DFT results

DFT-PBEsol run on AlIn3N4 (P-43m) (remark: doubtful) finished: hole effective mass (harmonic mean over directions) = 0.950 m_e
r²SCAN+U run on F5InNi2O (I41md) finished: E_form = -2.2 eV per atom
r²SCAN+D3(BJ) run on 2H beta-GaSe, atomically thin sheet, thickness of 3 layers finished: cleavage energy = 0.3 J m-2
HSE (33% exact exchange) run on SnS:Na ([Na] = 10^18.35 cm⁻³, growth temperature 380 °C, anion share 1) finished: acceptor ionization energy E_A = 0.00140 eV